{"formula": "Rb4MgCdPb2", "sg": "C2/m", "xc": "r2SCAN meta-GGA", "mean phonon frequency (Rb) [cm-1]": 55, "mean phonon frequency (Mg) [cm-1]": 167, "mean phonon frequency (Cd) [cm-1]": 74, "mean phonon frequency (Pb) [cm-1]": 56}
{"formula": "6H-perovskite Ba3MgO9Ru2", "xc": "r2SCAN meta-GGA", "mean phonon frequency (Ba) [cm-1]": 101, "mean phonon frequency (Mg) [cm-1]": 308, "mean phonon frequency (Ru) [cm-1]": 263, "mean phonon frequency (O) [cm-1]": 399}